Crystal & Space group & Method & Result \\
\hline
C$_{28}$H$_{32}$NiP$_2$S$_2$ & P$\bar{1}$ & r²SCAN + SOC & valence spin splitting 0.00 meV; valence spin splitting coefficient α 0.00 eV Å; conduction spin splitting 0.00 meV; conduction spin splitting coefficient α 0.00 eV Å \\
C$_3$H$_5$KN$_2$O$_5$ & Pnnm & r²SCAN + SOC & valence spin splitting 0.00 meV; valence spin splitting coefficient α 0.00 eV Å; conduction spin splitting 0.00 meV; conduction spin splitting coefficient α 0.00 eV Å \\
Rb$_3$P$_2$Br$_9$ & P$\bar{3}$m1 & r²SCAN + SOC & valence spin splitting 0.00 meV; valence spin splitting coefficient α 0.00 eV Å; conduction spin splitting 0.00 meV; conduction spin splitting coefficient α 0.00 eV Å \\
Ca$_3$USc$_2$As$_6$ & C2/m & r²SCAN + SOC & valence spin splitting 0.00 meV; valence spin splitting coefficient α 0.00 eV Å; conduction spin splitting 0.00 meV; conduction spin splitting coefficient α 0.00 eV Å \\
Rb$_2$Ca(SeO$_3$)$_2$ & R$\bar{3}$m & r²SCAN + SOC & valence spin splitting 0.00 meV; valence spin splitting coefficient α 0.00 eV Å; conduction spin splitting 0.00 meV; conduction spin splitting coefficient α 0.00 eV Å \\
CsHgAsS$_3$ & P2$_1$/c & r²SCAN + SOC & valence spin splitting 0.00 meV; valence spin splitting coefficient α 0.00 eV Å; conduction spin splitting 0.00 meV; conduction spin splitting coefficient α 0.00 eV Å \\
C$_{14}$H$_{14}$F$_3$NO$_3$ & P$\bar{1}$ & r²SCAN + SOC & valence spin splitting 0.00 meV; valence spin splitting coefficient α 0.00 eV Å; conduction spin splitting 0.00 meV; conduction spin splitting coefficient α 0.00 eV Å \\
LiSi$_2$As$_3$ & Cc & r²SCAN + SOC & valence spin splitting 14 meV; valence spin splitting coefficient α 0.34 eV Å; conduction spin splitting 5 meV \\